According to DFT-r2SCAN, ZnAgCa2 (P21/m) has a distance to the convex hull of 12 meV per atom, an atomisation energy per atom of 2.40 eV atom⁻¹, a N(EF) of 0.65 per eV per atom, an unrenormalised electronic heat capacity coefficient of 6.16 mJ/(mol K²) and a density of 3.96 g/cm³. At the DFT-r2SCAN level, La2Pd5Ga5 (Pmmm) shows a distance to the convex hull of 36 meV per atom, an atomisation energy per atom of 4.35 eV atom⁻¹, a N(EF) of 0.52 per eV per atom, an unrenormalised electronic heat capacity coefficient of 14.8 mJ/(mol K²) and a density of 8.72 g/cm³. At the DFT-r2SCAN level, Mo3V4Ti4 (C2/m) shows a distance to the convex hull of 44 meV per atom, an atomisation energy per atom of 4.98 eV atom⁻¹, a N(EF) of 1.07 per eV per atom, an unrenormalised electronic heat capacity coefficient of 27.6 mJ/(mol K²) and a density of 6.74 g/cm³. At the DFT-r2SCAN level, ZrTiBi (I4/mmm) shows a distance to the convex hull of 9 meV per atom, an atomisation energy per atom of 4.58 eV atom⁻¹, a N(EF) of 0.47 per eV per atom, an unrenormalised electronic heat capacity coefficient of 3.30 mJ/(mol K²), a density of 8.76 g/cm³ and an energy of formation including the spin-orbit interaction of -0.328 eV atom⁻¹. According to PBEsol+DMFT, NiGe (P213) has an electronic specific-heat coefficient γ of 1.166 mJ/(mol K²). According to DFT-r2SCAN, Ga4CuNi (I4/mcm) has a distance to the convex hull of 72 meV per atom, an atomisation energy per atom of 3.48 eV atom⁻¹, a N(EF) of 0.43 per eV per atom, an unrenormalised electronic heat capacity coefficient of 6.12 mJ/(mol K²) and a density of 7.62 g/cm³. According to DFT-r2SCAN, Pu2ON (R-3m) has a distance to the convex hull of 0.0 meV per atom, an atomisation energy per atom of 5.80 eV atom⁻¹, a N(EF) of 0.60 per eV per atom, an unrenormalised electronic heat capacity coefficient of 5.72 mJ/(mol K²), a density of 14.11 g/cm³ and an energy of formation including the spin-orbit interaction of -2.263 eV atom⁻¹. At the DFT-r2SCAN level, Y6Ir5Al7 (P63/mcm) shows a distance to the convex hull of 0.0 meV per atom, an atomisation energy per atom of 5.73 eV atom⁻¹, a N(EF) of 0.46 per eV per atom, an unrenormalised electronic heat capacity coefficient of 19.6 mJ/(mol K²), a density of 8.45 g/cm³ and an energy of formation including the spin-orbit interaction of -0.983 eV atom⁻¹. At the a learned potential, harmonic, on a structure that the potential relaxed and DFT didn't level, chromium orthoniobate (CrNbO4) (P2/c) shows an ω_upper/ω_lower of the lowest phonon gap (MLIP, 1 if none) of 1, a zero-point vibrational energy (ZPVE) from a machine-learning interatomic potential of 75.8 meV per atom and a vibrational entropy at 298 K by a learned potential of 91.8 J/(mol K). According to DFT-r2SCAN, CoCr3P4 (Pm) has a distance to the convex hull of 54 meV per atom, an atomisation energy per atom of 4.10 eV atom⁻¹, a N(EF) of 0.43 per eV per atom, an unrenormalised electronic heat capacity coefficient of 8.00 mJ/(mol K²) and a density of 5.36 g/cm³. At the PBEsol+DMFT level, a (110) film of VMnAl2 (about 12 Å thick) shows an electronic specific-heat coefficient γ of 13.436 mJ/(mol K²). According to r2SCAN, harmonic, Cs3Bi4 (Immm) has a vib. entropy (298 K, r2SCAN) of 441.7 J/(mol K), a r2SCAN maximum zone-center phonon frequency without the nonanalytic correction of 114 cm-1, a most negative vibrational frequency with the r2SCAN meta-GGA (0 if all frequencies are real) of 0 cm-1, a r2SCAN frequency of the lowest optical mode at Γ (negative values denote imaginary frequencies) of 7 cm-1, an avg. phonon freq. (DFT, r2SCAN) of 52 cm-1 and a vibrational zero-point energy at the r²SCAN level of 9.7 meV per atom. According to DFT-r2SCAN, Zn2Mg9Sr3 (Immm) has a distance to the convex hull of 83 meV per atom, an atomisation energy per atom of 1.73 eV atom⁻¹, a N(EF) of 0.55 per eV per atom, an unrenormalised electronic heat capacity coefficient of 18.2 mJ/(mol K²) and a density of 2.63 g/cm³. At the DFT-r2SCAN level, AlMg6Y (Amm2) shows a distance to the convex hull of 107 meV per atom, an atomisation energy per atom of 2.28 eV atom⁻¹, a N(EF) of 0.53 per eV per atom, an unrenormalised electronic heat capacity coefficient of 10.00 mJ/(mol K²) and a density of 2.36 g/cm³. At the DFT-r2SCAN level, PbPd5P (P4/mmm) shows a distance to the convex hull of 0.0 meV per atom, an atomisation energy per atom of 4.26 eV atom⁻¹, a N(EF) of 0.37 per eV per atom, an unrenormalised electronic heat capacity coefficient of 6.09 mJ/(mol K²), a density of 11.34 g/cm³ and an energy of formation including the spin-orbit interaction of -0.428 eV atom⁻¹. At the r2SCAN+rVV10 level, PtAgTe4 (P2/m) shows a distance to the convex hull of 30 meV per atom, an atomisation energy per atom of 3.42 eV atom⁻¹, a N(EF) of 0.41 per eV per atom, an unrenormalised electronic heat capacity coefficient of 5.88 mJ/(mol K²), a density of 8.69 g/cm³ and an energy of formation including the spin-orbit interaction of -0.191 eV atom⁻¹. According to r2SCAN+U, RhCoCuF6 (Pc) has a distance to the convex hull of 92 meV per atom, a N(EF) of 0.39 per eV per atom, an unrenormalised electronic heat capacity coefficient of 8.37 mJ/(mol K²) and a density of 5.20 g/cm³. According to DFT-r2SCAN, Fe4NiAl5 (Pmmm) has a distance to the convex hull of 46 meV per atom, an atomisation energy per atom of 4.42 eV atom⁻¹, a N(EF) of 0.50 per eV per atom, an unrenormalised electronic heat capacity coefficient of 11.7 mJ/(mol K²) and a density of 5.57 g/cm³. According to DFT-r2SCAN, Mg2Ir5ZnB2 (P4/mbm) has a heat capacity Cv at 50 K of 58 J/(mol K), a heat capacity Cv at 100 K of 128 J/(mol K), a heat capacity Cv at 200 K of 191 J/(mol K), a heat capacity Cv at 298 K of 217 J/(mol K), a heat capacity Cv at 600 K of 240 J/(mol K) and a heat capacity Cv at 1000 K of 246 J/(mol K). At the PBEsol+DMFT level, dititanium carbide (Ti2C) (R-3m) shows an electronic specific-heat coefficient γ of 5.631 mJ/(mol K²). At the DFT-r2SCAN level, TaLaCa2N4 (Pmn21) shows a heat capacity Cv at 50 K of 30.4 J/(mol K), a heat capacity Cv at 100 K of 72.8 J/(mol K), a heat capacity Cv at 200 K of 128.8 J/(mol K), a heat capacity Cv at 298 K of 157.6 J/(mol K), a heat capacity Cv at 600 K of 186.4 J/(mol K) and a heat capacity Cv at 1000 K of 194.4 J/(mol K). According to DFT-r2SCAN, Rh4Mn3Sb (I4/mmm) has a distance to the convex hull of 0.0 meV per atom, an atomisation energy per atom of 4.78 eV atom⁻¹, a N(EF) of 0.20 per eV per atom, an unrenormalised electronic heat capacity coefficient of 3.76 mJ/(mol K²), a density of 9.87 g/cm³ and an energy of formation including the spin-orbit interaction of -0.525 eV atom⁻¹. At the r2SCAN+rVV10 level, CuPuNa2Sb2 (Pmc21) shows a distance to the convex hull of 56 meV per atom, an atomisation energy per atom of 3.19 eV atom⁻¹, a N(EF) of 0.16 per eV per atom, an unrenormalised electronic heat capacity coefficient of 2.22 mJ/(mol K²), a density of 6.63 g/cm³ and an energy of formation including the spin-orbit interaction of -0.566 eV atom⁻¹. According to r2SCAN+rVV10, Sr3Bi2 (R-3) has a heat capacity Cv at 50 K of 77.5 J/(mol K), a heat capacity Cv at 100 K of 109.0 J/(mol K), a heat capacity Cv at 200 K of 120.5 J/(mol K), a heat capacity Cv at 298 K of 122.5 J/(mol K), a heat capacity Cv at 600 K of 124.0 J/(mol K) and a heat capacity Cv at 1000 K of 124.5 J/(mol K).